Computed values

DFT (r2SCAN) gives orthorhombic Cr₅CoIr₆ in Immm a resistivity–mean free path product along the worst axis of 20.3 ×10⁻¹⁶ Ω m².

DFT (r2SCAN) predicts that FeCo5Ge3 in P63/mcm has a resistivity–mean free path product along the worst axis of 31.7 ×10⁻¹⁶ Ω m² and a spin polarization P of the electric current of 42 %.

DFT (r2SCAN) gives orthorhombic Ca₂Pt₂Ag in Immm a resistivity–mean free path product along the worst axis of 27.7 ×10⁻¹⁶ Ω m².

DFT (r2SCAN) predicts that tetragonal Ti₂Ni₉Ga in P4/mmm has a resistivity–mean free path product along the worst axis of 34.5 ×10⁻¹⁶ Ω m² and a spin polarization P of the electric current of -3 %.

r2SCAN+rVV10 predicts that monoclinic Y₆Si₂AsTe₃ in C2/m has a resistivity–mean free path product along the worst axis of 52.8 ×10⁻¹⁶ Ω m².

DFT (r2SCAN) predicts that tetragonal ZrTi₃Au₄ in P4mm has a resistivity–mean free path product along the worst axis of 25.8 ×10⁻¹⁶ Ω m².

DFT (r2SCAN) predicts that hexagonal Y₃Mg₃PdCuAu in P6̄ has a resistivity–mean free path product along the worst axis of 20.0 ×10⁻¹⁶ Ω m².

DFT (r2SCAN) gives monoclinic Fe₂Ni₃Pt in C2/m a resistivity–mean free path product along the worst axis of 12.6 ×10⁻¹⁶ Ω m² and a spin polarization P of the electric current of 81 %.